Task: estimate the r2SCAN+U result for calcium manganese oxide (Ca<sub>3</sub>MnO<sub>4</sub>) (Cmmm).
Answer: volume 13.0 Å³/atom

Task: estimate the r²SCAN result for MgZr2Au (P4mm).
Answer: states at the Fermi level 0.40 per eV per atom

Q: What does r²SCAN give for Y6BiAs2S3 (C2/m)?
A: The states at Fermi level with spin-orbit coupling is 0.34 per eV per atom.

Q: What does r²SCAN give for Y<sub>2</sub>RhAgGa<sub>4</sub> intermetallic (Amm2)?
A: The reflectance (450 nm) is 46 %, the reflectance (550 nm) is 49 %, the reflectance (633 nm) is 54 % and the reflectance (650 nm) is 54 %.